formula & symmetry & theory & result \\
\hline
K2PuOs3O12 & C2 & DFT-r2SCAN & volume of the conventional unit cell (36 atoms) 548.6 Å³ \\
orthorhombic cadmium aluminum oxide Cd$_{2}$Al$_{2}$O$_{5}$ & Ima2 & DFT-r2SCAN & volume of the conventional unit cell (36 atoms) 398.5 Å³ \\
orthorhombic ordered Hf$_{0.5}$Ti$_{0.5}$Si & Cmmm & DFT (LDA) & volume of the conventional unit cell (8 atoms) 121.8 Å³ \\
tetragonal gadolinium zirconium oxide Gd$_{3}$ZrO & P$\bar{4}$m2 & HSEsol & volume of the conventional unit cell (Z = 1) 114.8 Å³; volume per atom 22.97 Å³ \\
tetragonal Ti-Cd-Ga compound TiCdGa$_{2}$ & P4/mmm & DFT-HSE06 & volume of the conventional unit cell (Z = 1) 67.10 Å³; volume per atom 16.78 Å³ \\
rubidium potassium tantalum selenide (RbK2TaSe4) & I-42m & DFT-PBEsol & volume of the conventional unit cell (16 atoms) 581.9 Å³; volume per atom 36.37 Å³ \\
TaNbAs2P2 & P-1 & DFT-PBEsol & volume of the conventional unit cell 200.7 Å³; number of formula units Z 2 \\
tetragonal copper monoxide & P4$_{2}$/mmc & MACE-MPA-0 (machine-learned potential) & volume of the conventional unit cell (4 atoms) 44.75 Å³ \\